First-principles data

- rutile-type zirconia: r²SCAN ΔE_hull 62 meV/atom, E_coh 7.47 eV per atom, mass density 5.30 g/cm3; vs experiment: ZrO2 (monoclinic, P21/c): cohesive energy = 7.562 eV per atom (0 K); ZrO2 (phase not stated): density = 6000 kg/m³ (engineering ceramic)
- TaNb2Te6 (space group C2/m, monoclinic): r2SCAN+rVV10 avg. Bader vol. (Ta) 16.4 Å3, avg. Bader vol. (Nb) 15.3 Å3, avg. Bader vol. (Te) 32.1 Å3
- ordered Mg0.2Cd0.8S (space group R3m, rhombohedral), Al_Mg defect: HSE (0/+1) CTL above the VBM 2.35 eV, (0/+1) CTL below the CBM 0.04 eV
- Pd2AuAl2 (space group P4/mbm, tetragonal): r²SCAN density of states at the Fermi level with spin-orbit coupling 0.29 per eV per atom
- CuBS2 (space group P2_1, monoclinic), (001) face, CuS-terminated, with B beneath: r²SCAN calculated band gap energy at the crystal face 1.20 eV
- CaNi3Ga2 (space group P6/mmm, hexagonal): r²SCAN real part of the relative permittivity at 633 nm -9.8, imaginary dielectric function ε_2(633 nm) 9.8
- YNi4Ge (space group Cmmm, orthorhombic): r2SCAN+rVV10 V/N 13.6 Å3/atom
- K2AgPdF6 (space group Fm-3m, cubic): r²SCAN reflectance at 450 nm 36 %, reflectance at 550 nm 31 %, reflectance at 633 nm 9 %, reflectance at 650 nm 7 %
- TaNb2Rh3 (space group P4/mmm, tetragonal): r²SCAN V_zz at the Nb nucleus -1.57 ×10²¹ V/m², asymmetry parameter η of the Nb EFG tensor 0.00, magnitude of e²qQ/h at the Nb site 12.1 MHz, position of the highest-frequency peak in the niobium NQR spectrum 2.02 MHz
- Li2Sc2PdPtAl2 (space group P-4m2): r²SCAN distance between the nearest lithium and aluminum atoms 2.73 Å, distance between the nearest platinum and aluminum atoms 2.73 Å, distance between the nearest lithium and scandium atoms 2.74 Å, distance between the nearest scandium and palladium atoms 2.75 Å
- EuNb2O6 (space group Pnma, orthorhombic): HSE calculated energy gap 0.44 eV
- Ba2LaUO6 (space group R-3, rhombohedral): r2SCAN+U DOS effective mass m_d* of the conduction band 6.2 m_0, effective density of states in the conduction band at room temperature 3.9e+20 cm⁻³, energy separation to the next conduction band of the same spin 0.00 eV, density of states effective mass of holes 36 m_0, N_v at room temperature 5.4e+21 cm⁻³, E(VB) − E(VB−1) in the spin channel of the valence-band maximum 1.27 eV
- K2NaAlP2 (space group Ibam, orthorhombic): HSE calculated min. direct gap 2.74 eV, bandgap calculated with spin–orbit coupling (SOC) 2.45 eV
- Ba3MgPtO6 (space group R-3c, rhombohedral), (01-12) face, O-terminated, with Ba beneath, from the bulk band edges: r²SCAN E_vac − E_VBM 4.24 eV
- calcium scandate (space group Cmcm, orthorhombic): r²SCAN DOS effective mass m_d* of the conduction band 1.0 m_0, effective density of states in the conduction band at room temperature 2.5e+19 cm⁻³, energy difference between the first and second conduction bands 0.18 eV, m_h 1.9 m_0, density of states effective mass of holes 3.7 m_0, N_v at room temperature 1.8e+20 cm⁻³
- Cs2CdPH (space group P21/m): r2SCAN+rVV10 shifted to the HSE06 gap refractive index for 589 nm light polarised parallel to the c-axis 2.39, index of refraction for 589 nm light polarized perpendicular to the bc-plane 2.50, RI at 589 nm (along b) 3.08